Simulation summary

Task: estimate the r2SCAN+rVV10 result for rhombohedral VHTeSe (space group R3m).
Answer: E_form -0.45 eV/atom

Task: estimate the DFT (r2SCAN) result for orthorhombic Sn5Sc3 (space group Fddd).
Answer: average QTAIM charge of Sc 1.45 e and average QTAIM charge of Sn -0.87 e

Task: estimate the hybrid DFT (HSE06) result for tetragonal GaAgGeO4(110) (space group I-4) (O-terminated, with AgGa beneath, from the bulk band edges).
Answer: CBM depth below vacuum 5.10 eV

Task: estimate the PBEsol+SOC result for hexagonal Fe3W2As (space group P63/mmc) (parallel spin configuration).
Answer: density of states within about 0.4 eV of the Fermi energy 1.181 states/eV per atom, max. atomic spin moment m_s 1.114 μ_B and largest orbital moment magnitude on any atom 0.069 μ_B

Q: What does hybrid DFT (HSE06) give for monoclinic FeKPO4 (space group P21/c)?
A: The calculated band-gap energy is 3.75 eV.

Q: What does DFT (r2SCAN) give for ScZn2In (space group Ama2)?
A: The reflectance (λ = 450 nm) is 55 %, the reflectance (λ = 550 nm) is 56 %, the reflectance (λ = 633 nm) is 59 % and the reflectance (λ = 650 nm) is 60 %.

Q: What does r2SCAN+U+rVV10 shifted to the HSE06 gap give for CsRbCo2Br8 (space group P-1)?
A: The long-wavelength refractive index is 1.95, the electronic part of the relative permittivity (ε_el) is 3.80, the refractive index at 589 nm is 2.35, the double refraction at long wavelengths is 0.052, the double refraction for 589 nm light is 0.208 and the photon energy at which the direct absorption coefficient reaches 1 μm⁻¹ is 2.22 eV.

Q: What does r2SCAN + spin-orbit coupling give for holes in Sr4RhTaO8 (space group Cmmm)?
A: The Seebeck coefficient α for a doping density of 1e+18/cm³ at 900 K is 784 uV/K, the Seebeck coefficient α for a doping density of 1e+19/cm³ at 900 K is 586 uV/K, the Seebeck coefficient α for a doping density of 1e+20/cm³ at 900 K is 388 uV/K and the Seebeck coefficient α for a doping density of 1e+21/cm³ at 900 K is 193 uV/K.

Q: What does DFT (r2SCAN) give for GaAsO4 (space group I-4)?
A: The linear pressure coefficient of E_g is 34.9 meV/GPa, the calculated derivative of the band gap with respect to ln V is -0.85 eV, the calculated direct-gap volume deformation potential a_V is -2.61 eV and the bulk modulus B is 24.3 GPa.

Task: estimate the DFT (r2SCAN) result for hexagonal AlMnHf4B4 (space group P-6m2) (remark: the magnetic order is undecided).
Answer: maximum on-site magnetic moment 3.97 μ_B, volume magnetization μ_0M 0.00 T, abs((N_↑ − N_↓)/(N_↑ + N_↓)) at E_F 0.00 % and min(E_non-FM) − E_FM -1 meV per magnetic atom

Q: What does DFT (r2SCAN) give for La3Ni3Si (space group C2/m)?
A: The free-carrier plasma frequency is 2.60 eV, the r.m.s. Fermi speed is 2.70 ×10⁵ m/s, the ρλ is 21.2 ×10⁻¹⁶ Ω m², the minimum unscreened plasma frequency is 1.76 eV, the maximum plasma energy ħω_p is 2.99 eV and the product of bulk resistivity and mean free path (ρ_0λ) along the optimal axis is 15.2 ×10⁻¹⁶ Ω m².

Q: What does r2SCAN+rVV10 give for monoclinic ZrS2I2 (space group C2/m)?
A: The minimum S–S interatomic distance is 2.06 angstrom, the first-neighbor distance r(Zr–S) is 2.59 angstrom and the first-neighbor distance r(Zr–I) is 2.94 angstrom.

Q: What does DFT (r2SCAN) give for monoclinic SnNa4Ge2S6 (space group C2)?
A: The average electron effective mass is 0.73 m0.

Task: estimate the DFT (r2SCAN) result for tetragonal AlPd5Co2S2 (space group I4/mmm).
Answer: maximum on-site magnetic moment 1.39 μ_B, volume magnetization μ_0M 0.26 T, abs((N_↑ − N_↓)/(N_↑ + N_↓)) at E_F 18 % and min(E_non-FM) − E_FM 11 meV per magnetic atom

Task: estimate the r2SCAN+rVV10 shifted to the HSE06 gap result for monoclinic NbFeTe3 (space group P21/m).
Answer: long-wavelength refractive index 5.57, electronic part of the relative permittivity (ε_el) 31.0, refractive index at 589 nm 3.47, double refraction at long wavelengths 3.253, double refraction for 589 nm light 0.946 and photon energy at which the direct absorption coefficient reaches 1 μm⁻¹ 0.47 eV

Q: What does r2SCAN+rVV10 give for the chromium(110)/barium oxide (110) interface (remark: this method failed a lab check: a work of adhesion's change between two substrates)?
A: The interfacial work of separation is 1.67 J m-2, the metal–substrate work of adhesion W_a (not exceeding 2σ_metal) is 1.67 J m-2 and the equilibrium contact angle is 118 degrees.

Task: estimate the DFT (r2SCAN) result for the 237Np Mössbauer spectrum of trigonal NpTlLiF6 (space group P-31c).
Answer: neptunium isomer shift referenced to NpAl2 -7 mm/s

Q: What does r2SCAN and r2SCAN+rVV10 give for triclinic Sr2B2S5 (space group P1)?
A: The electronic part of the relative permittivity (ε_el) is 3.94, the ionic dielectric constant is 3.33, the RI is 1.98, the double refraction is 0.323, the normal-incidence reflectance below the band gap is 0.109 and the electronic polarizability is 26.3 Å³ per formula unit.

Task: estimate the r2SCAN+rVV10 result for monoclinic BeH2Br2 (space group C2/c).
Answer: convex hull distance ΔE_hull 19 meV atom⁻¹, E_coh per atom 2.97 eV/atom and crystal density 3.08 g/cc

Task: estimate the r2SCAN+U result for SrMg2NiF8 (space group Cmmm).
Answer: first-neighbor distance r(Mg–F) 1.95 angstrom, first-neighbor distance r(Ni–F) 2.00 angstrom and first-neighbor distance r(Sr–F) 2.33 angstrom

Task: estimate the r2SCAN+SOC result for tetragonal SnV2 (space group I4/mmm) (-2% (100) biaxial strain).
Answer: density of states within about 0.2 eV of the Fermi energy 0.601 states/eV per atom, average Fermi velocity 3.456 10⁵ m/s, total energy per atom referenced to zero strain 9.440 meV atom⁻¹ and mean in-plane stress σ_∥ (positive = tensile) -5.002 GPa

Q: What does DFT (r2SCAN) give for Ni2IrAu (space group P4/mmm)?
A: The 3d-projected local density of states at the Fermi level per eV per nickel atom is 0.97, the 5d-projected local density of states at the Fermi level per eV per iridium atom is 1.26 and the 5d-projected local density of states at the Fermi level per eV per gold atom is 0.14.

Q: What does DFT (r2SCAN) give for orthorhombic TaTiCuS4 (space group Imma)?
A: The total magnetic moment per atom is 0.00 Bohr magnetons per atom.

Task: estimate the PET-MAD-S 1.6 (machine-learned potential) result for CsBi2F7 (space group Cmmm) (+0.75% uniaxial strain along [001]).
Answer: total energy per atom referenced to zero strain 0.411 meV atom⁻¹ and tension-positive uniaxial stress 0.929 GPa